{"compound": "Be2Zr", "space_group": "P6/mmm, No. 191", "system": "compare: mixture", "method": "BEEF-vdW", "formation energy in BEEF-vdW [eV per atom]": -0.171, "spread of the formation energy over BEEF-vdW's ensemble [eV per atom]": 0.037, "spread of the energy above the mixture of its competing phases [meV per atom]": 33, "share of the ensemble in which it lies below the mixture of its competing phases [%]": 23}
{"compound": "Al2YSi2", "space_group": "P-3m1, No. 164", "system": "compare: mixture", "method": "BEEF-vdW", "formation energy in BEEF-vdW [eV per atom]": -0.362, "spread of the formation energy over BEEF-vdW's ensemble [eV per atom]": 0.111, "spread of the energy above the mixture of its competing phases [meV per atom]": 86, "share of the ensemble in which it lies below the mixture of its competing phases [%]": 41}
{"compound": "BiLi2Sb", "space_group": "Fm-3m, No. 225", "system": "compare: mixture", "method": "BEEF-vdW", "formation energy in BEEF-vdW [eV per atom]": -0.324, "spread of the formation energy over BEEF-vdW's ensemble [eV per atom]": 0.090, "energy in BEEF-vdW above the mixture of its competing phases [meV per atom]": 94, "spread of the energy above the mixture of its competing phases [meV per atom]": 44, "share of the ensemble in which it lies below the mixture of its competing phases [%]": 2}
{"compound": "NiLi2Ge", "space_group": "F-43m, No. 216", "system": "compare: structure", "method": "BEEF-vdW", "formation energy in BEEF-vdW [eV per atom]": -0.353, "spread of the formation energy over BEEF-vdW's ensemble [eV per atom]": 0.097, "spread of the energy above the lower structure in its try's report [meV per atom]": 16, "share of the ensemble in which it lies below the lower structure in its try's report [%]": 25}
{"compound": "Be2SrGe2", "space_group": "P4/nmm, No. 129", "system": "compare: mixture", "method": "BEEF-vdW", "formation energy in BEEF-vdW [eV per atom]": -0.211, "spread of the formation energy over BEEF-vdW's ensemble [eV per atom]": 0.136, "spread of the energy above the mixture of its competing phases [meV per atom]": 115, "share of the ensemble in which it lies below the mixture of its competing phases [%]": 23}
{"compound": "RuTi4B2As", "space_group": "I4/mcm, No. 140", "system": "compare: mixture", "method": "BEEF-vdW", "formation energy in BEEF-vdW [eV per atom]": -0.835, "spread of the formation energy over BEEF-vdW's ensemble [eV per atom]": 0.087, "spread of the energy above the mixture of its competing phases [meV per atom]": 29, "share of the ensemble in which it lies below the mixture of its competing phases [%]": 4}